Simulation summary

r2SCAN+rVV10 predicts that rhombohedral TiSeS [R3m] has an energy of formation of -1.40 eV per atom.
r²SCAN predicts that orthorhombic FeNi2Au [Pmmm] has a states at the Fermi level of 0.48 per eV per atom.
r2SCAN+rVV10 gives monoclinic La4Bi2SbP [P2/m] a wavelength (dip in reflectance) of 610 nm and a reflectance (dip in reflectance) of 32 %.
HSE gives trigonal In2Al4Sb3As3 [P3m1] (on the lattice of Ga2Al4Sb3As3) a calculated smallest direct gap of 0.428 eV.
r2SCAN+U gives orthorhombic MnTi2O5 [Cmcm] (remark: without LO-TO splitting) a top optical phonon of 758 cm⁻¹.
r²SCAN gives Ba2Sr2Pt3 [C2/m] an interband ε2 (3 eV) of 9.7 and an interband ε2 (5 eV) of 5.1.
r²SCAN predicts that orthorhombic TiV2Ru [Immm] has a quadrupole coupling size (V) of 1.43 MHz, a highest NQR line (V) of 0.286 MHz, a field gradient Vzz (Ru) of -5.91 ×10²¹ V/m², a field gradient's asymmetry (Ru) of 0.08, a quadrupole coupling size (Ru) of 65.7 MHz and a highest NQR line (Ru) of 19.7 MHz.
HSE gives Ba3RhO6 [C2/m] a calculated band gap of 1.30 eV.
r²SCAN predicts that hexagonal LaPd6Ge4 [P-6m2] has an interband ε2 (0.5 eV) of 74, an interband ε2 (0.75 eV) of 53, an interband ε2 (1 eV) of 34, an interband ε2 (1.25 eV) of 25, an interband ε2 (1.5 eV) of 23 and an interband ε2 (2 eV) of 17.
r2SCAN+SOC gives A15 Ti3Ir (+2% uniaxial strain along [001], other dimensions held) a calculated band gap of 0.00 eV. As measured, unstrained Ti3Ir (A15, Pm-3n) has a band gap of 0 eV (a metal, no gap).
r²SCAN predicts that tetragonal V2NiSi2 [P4/mbm] has an energy of formation of -0.46 eV per atom.
HSE predicts that the Hf 4f7/2 core level of 1T-HfSe2 [P-3m1] has a binding energy from the valence band top of 15.57 eV.
PET-OMat-S (machine-learned potential) predicts that CaMgZn2Al [I-4m2] (+0.75% biaxial strain in the (001) plane) has a lowest optical phonon at the zone centre (negative if imaginary) of 103.1 cm⁻¹.
GGA-PBEsol gives cubic ZrCoPdIn [F-43m] a bulk modulus of 155 GPa.
r2SCAN + spin-orbit coupling predicts that tetragonal CoPdP [P4/nmm] (remark: The undoped crystal's own electrons and holes change the coefficient by 10 μV/K or more up to 10²¹ per cm³ at 300 K, up to 10²¹ at 600 K and up to 10²¹ at 900 K, and the second set's often at heavier doping and lower temperature too. Those values, of which some even have their sign reversed, hang on the overlap, and on giving electrons and holes the same relaxation time. r2SCAN can close a real gap. HSE06 gives these bands no gap) has a undoped conductivity over relaxation time (300 K) of 120 ×10¹⁸ per Ω m s, a undoped conductivity over relaxation time (600 K) of 120 ×10¹⁸ per Ω m s and a undoped conductivity over relaxation time (900 K) of 130 ×10¹⁸ per Ω m s.
r²SCAN gives Sr2MgAu4Sn3 [P-4m2] a unscreened plasma energy of free electrons of 4.80 eV, a least unscreened plasma energy over polarisations of 4.74 eV, a lowest plasmon of 11.48 eV, a plasmonic quality −ε1/ε2 at 633 nm of 0.13, a sunlight absorbed by an opaque piece of 39 % and a daylight through a 10 nm film of 27 %.